Computed values

compound & space group & method & remark & magnetic moment [μB/formula unit] \\
\hline
CsCuTe & Cmcm, no. 63 & GGA-PBE & - & 0.00 \\
CoCuPt$_{8}$ & Cmmm, no. 65 & SOGGA & another spin order may be lower & 3.10 \\
Ti3Si21N32 & P-6 & HSE & - & 0.00 \\
SrCeN$_{2}$ & I4$_{1}$/amd, no. 141 & r²SCAN & - & 0.00 \\
Hf$_{3}$N$_{2}$ & P6$_{3}$mc, no. 186 & r²SCAN & - & 0.00 \\
NiPt2Cu3 & Pmmm & HSEsol & another spin order may be lower & 1.50 \\
MoPtAgAl & F$\bar{4}$3m, no. 216 & r²SCAN & another spin order may be lower & 1.68 \\
Y$_{2}$Co$_{2}$C$_{3}$ & P$\bar{4}$m2, no. 115 & r²SCAN & - & 0.00 \\